With DFT (r2SCAN), we obtain for CaRu₄Si₂ (space group Cmmm) a real part ε1 of the complex permittivity for 633 nm light of 12 and an imaginary part of the dielectric function at 633 nm of 35.
Calculations on B3 beryllium telluride (+1.12% shear, axes [110] and [001]) with PET-OMAD-S (machine-learned potential) yield an average κL at 300 K of 87.69 W m⁻¹ K⁻¹ and an average κL at 300 K (isotopically pure) of 168.7 W m⁻¹ K⁻¹.
Calculations on lithium tetraselenophosphate (Li₃PSe₄) (space group Pmn2₁) (-1.6% biaxial strain parallel to (010)) with DFT-PBEsol yield a cell volume per atom of 22.3 Å^3/atom.
With r2SCAN with HSE06 band edges, we obtain for a vacancy on the copper sublattice (V_Cu) in keutschite (AgCu₂AsS₄) an E(0/-1) - E_VBM of 0.04 eV and an E_CBM - E(0/-1) of 1.16 eV.